r²SCAN run on CuZnGaS3 [C222], (101) surface finished: surface ionisation energy = 5.6 eV